Simulation summary

Task: estimate the r2SCAN+rVV10 result for TiGa3(101) with a Sn(100) overlayer.
Answer: work of separation W_sep 1.73 J/m^2, shortest nearest-neighbour distance across the interface 2.63 Å and contact potential difference Φ(Sn) − Φ(TiGa3) -0.369 eV

Task: estimate the DFT (r2SCAN) result for zinc blende BePo.
Answer: total magnetic moment per atom 0.0 Bohr magnetons per atom

Task: estimate the r2SCAN with HSE06 band edges result for a substitutional N impurity at the O site in orthorhombic GaLaO3 (No. 62) (Wyckoff position 8d at (0.23, 0.54, 0.73)).
Answer: acceptor ionization energy (0/-) 2.06 eV and transition level ε(0/-) measured down from the CBM 3.35 eV

Task: estimate the DFT (r2SCAN) result for IrAgTeO6 (No. 163).
Answer: absolute local spin moment on Ir including SOC 0.56 μB

Task: estimate the DFT (r2SCAN) result for Zn3AgSr2 (No. 44).
Answer: Sr 4d projected DOS at the Fermi level (states/eV per Sr atom) 0.95, Ag 4d projected DOS at the Fermi level (states/eV per Ag atom) 0.040 and Zn 3d projected DOS at the Fermi level (states/eV per Zn atom) 0.006

Task: estimate the r2SCAN + SOC result for electrons in NaY(PO4)F (C2/m).
Answer: thermoelectric power (TEP) at 600 K with doping of 1e+18 per cubic centimetre -502 μV/K, thermoelectric power (TEP) at 600 K with doping of 1e+19 per cubic centimetre -306 μV/K, thermoelectric power (TEP) at 600 K with doping of 1e+20 per cubic centimetre -131 μV/K and thermoelectric power (TEP) at 600 K with doping of 1e+21 per cubic centimetre -41 μV/K

Task: estimate the r2SCAN + SOC result for AcCa2LiSe4 (No. 10).
Answer: valence-band spin-orbit splitting ΔSO 0.38 eV, spin-orbit-induced spin splitting in the valence band 0.00 meV, valence-band spin-splitting constant 0.00 eV Å, conduction-band spin splitting 0.00 meV and linear spin-splitting coefficient of the conduction band 0.00 eV Å

Q: What does SevenNet-l3i5 (machine-learned potential) give for SnInNb6 (No. 200) (superlattice with 1/1 periodicity)?
A: The volume is 19 Å³/atom.